At the HSE06 level, the Zn–Mg complex (Zn_In–Mg_In) in bixbyite In2O3 in Ia-3 (remark: shallow levels aren't counted) shows a lowest stable net charge of -2 e. According to HSE06, the Si–Hf complex (Si_N–Hf_Si) in β-Si3N4 (remark: some electrons of Hf_Si–Si_N(-3) may be the host's own; shallow levels aren't counted) has a lowest stable net charge of -3 e. According to HSE06, N on O's site next to Y on Al's site in α-Al2O3 in R-3c (remark: shallow levels aren't counted) has a lowest stable net charge of -1 e. According to HSE06, Cl on S's site next to a vacancy of Zn in zinc-blende ZnS in F-43m (remark: shallow levels aren't counted) has a lowest stable net charge of -1 e. According to HSE06, the N–Ba complex (N_O–Ba_Hf) in monoclinic HfO2 in P2_1/c (remark: shallow levels aren't counted) has a lowest stable net charge of -3 e. According to HSE06, Si on Hf's site next to a vacancy of Hf in HfSiO4 in I41/amd (remark: Si_Hf–v_Hf(-4) may not be converged; shallow levels aren't counted) has a lowest stable net charge of -4 e. According to HSE06, the Y–Hf complex (Y_Ge–Hf_Ge) in quartz-type GeO2 (remark: Hf_Ge–Y_Ge(-1) is lower with its parts further apart; shallow levels aren't counted) has a lowest stable net charge of -1 e. According to HSE06, the N–C complex (N_O–C_Si) in α-quartz SiO2 (remark: shallow levels aren't counted) has a lowest stable net charge of -1 e.